DFT results

## D019 WCo3 (P63/mmc), (10-10) in-plane biaxial strain of +3%, no out-of-plane cell relaxation
CHGNet 0.3.0 (machine-learned potential) results
energy relative to the unstrained cell: 31.10 meV/atom
mean in-plane stress, positive in tension: 13.47 GPa

## CaSr3S4 (calcium strontium sulfide) (P4/mmm), ε_biax = -1.5% in the (100) plane
r²SCAN+D3(BJ)-ATM results
energy relative to the unstrained cell: 4.377 meV/atom
mean in-plane stress, positive in tension: -1.825 GPa

## In3GaAsSb3 (R3m), ε_biax = +1.6% in the (10-10) plane
DFT-PBEsol results
energy relative to the unstrained cell: 4.015 meV/atom
mean in-plane stress, positive in tension: 1.316 GPa

## MgBe2SeS2 (Cc), uniaxial [001] strain of -1.2%
DFT-PBEsol results
energy relative to the unstrained cell: 0.758 meV/atom
uniaxial stress, positive in tension: -1.146 GPa

## intermetallic V7Rh (I4/mmm), ε_biax = -3% in the (001) plane
DFT-r2SCAN results
remark: doubtful
energy relative to the unstrained cell: 28.25 meV/atom

## ScGa2AlN4 (scandium gallium aluminum nitride) (Pmm2), uniaxial [100] strain of +2%
DFT-r2SCAN results
energy relative to the unstrained cell: 3.561 meV/atom
uniaxial stress, positive in tension: 4.864 GPa

## intermetallic Ba2RhPdSn4 (Amm2), ε_biax = -3% in the (100) plane
DFT-r2SCAN results
energy relative to the unstrained cell: 12.10 meV/atom
mean in-plane stress, positive in tension: -2.333 GPa

## intermetallic HfFeIrIn (F-43m), ε_biax = -2.4% in the (110) plane
PET-MAD-S 1.6 (machine-learned potential) results
energy relative to the unstrained cell: 23.36 meV/atom
mean in-plane stress, positive in tension: -10.32 GPa

## ScGa2Al2N5 (scandium gallium aluminum nitride) (R3m), ε_biax = -0.5% in the (0001) plane
DFT-PBEsol results
energy relative to the unstrained cell: 0.731 meV/atom
mean in-plane stress, positive in tension: -2.042 GPa

## PbSnO3 (lead tin oxide) (R-3), uniaxial [1-100] strain of +1.5%
DFT-r2SCAN results
energy relative to the unstrained cell: 1.461 meV/atom
uniaxial stress, positive in tension: 1.771 GPa

## SeS (P1), ε_biax = -1.5% in the (010) plane
r²SCAN+rVV10 results
remark: doubtful: it relaxed to a cell whose proportions differ from the given one's by over 8%
energy relative to the unstrained cell: 2.011 meV/atom
mean in-plane stress, positive in tension: -0.835 GPa

## intermetallic ZrNiCuAl (F-43m), (001) in-plane biaxial strain of +1.5%, no out-of-plane cell relaxation
EAM (force field) results
energy relative to the unstrained cell: 4.103 meV/atom
mean in-plane stress, positive in tension: 2.820 GPa

## ZrTi2MoN4 (zirconium titanium molybdenum nitride) (R3m), ε_biax = -1.5% in the (0001) plane
PET-MAD-S 1.6 (machine-learned potential) results
energy relative to the unstrained cell: 4.379 meV/atom
mean in-plane stress, positive in tension: -4.735 GPa

## AgCd2AlTe4 (silver cadmium aluminum telluride) (I-42m), ε_biax = +3% in the (001) plane
r²SCAN+D3(BJ)-ATM results
energy relative to the unstrained cell: 7.051 meV/atom
mean in-plane stress, positive in tension: 1.128 GPa

## InGa2P2Sb (Imm2), ε_biax = +0.5% in the (010) plane
PET-OMAD-S (machine-learned potential) results
energy relative to the unstrained cell: 0.420 meV/atom
mean in-plane stress, positive in tension: 0.556 GPa

## Au, ε_biax = +0.75% in the (111) plane
EAM (force field) results
energy relative to the unstrained cell: 1.139 meV/atom
mean in-plane stress, positive in tension: 1.410 GPa

## La7YO12 (Pm), -0.8% biaxial strain in the (001) plane
PET-OMat-S (machine-learned potential) results
energy relative to the unstrained cell: 1.206 meV/atom
mean in-plane stress, positive in tension: -1.545 GPa

## Pt4GeTe5 (R-3m), ε_biax = +2.4% in the (11-20) plane
PET-OMat-S (machine-learned potential) results
energy relative to the unstrained cell: 9.257 meV/atom
mean in-plane stress, positive in tension: 2.615 GPa

## MgCd2HgS4 (I-42m), +1% biaxial strain in the (001) plane, other dimensions held
PET-OMat-S (machine-learned potential) results
energy relative to the unstrained cell: 1.743 meV/atom
mean in-plane stress, positive in tension: 1.070 GPa

## SiC (Cmmm), ε_biax = +1.6% in the (001) plane
HSE06+D3(BJ) results
energy relative to the unstrained cell: 6.586 meV/atom
mean in-plane stress, positive in tension: 4.637 GPa

## intermetallic Zr2Ni2Sn (Cmmm), ε_biax = +0.75% in the (010) plane
SevenNet-l3i5 (machine-learned potential) results
energy relative to the unstrained cell: 0.864 meV/atom
mean in-plane stress, positive in tension: 1.047 GPa

## Ag2HgSnSe4 (Pmn21), +3% uniaxial strain along [010]
DFT-r2SCAN results
energy relative to the unstrained cell: 2.775 meV/atom
uniaxial stress, positive in tension: 1.093 GPa

## Rb2SBr4 (I4/mmm), +3% shear deformation between [100] and [001]
DFT-r2SCAN results
energy relative to the unstrained cell: 0.721 meV/atom
shear stress: 0.203 GPa

## Ba2HfZrF12 (C222), +0.5% biaxial strain in the (100) plane
DFT-r2SCAN results
energy relative to the unstrained cell: 0.155 meV/atom
mean in-plane stress, positive in tension: 0.932 GPa